DFT results

Pd7Zn in #139 by r2SCAN => energy above hull 6 meV/atom, cohesive energy 3.95 eV/atom, states at Fermi level 1.25 per eV per atom, unenhanced Sommerfeld coefficient 23.52 mJ/(mol K²), density 11.44 g/cm³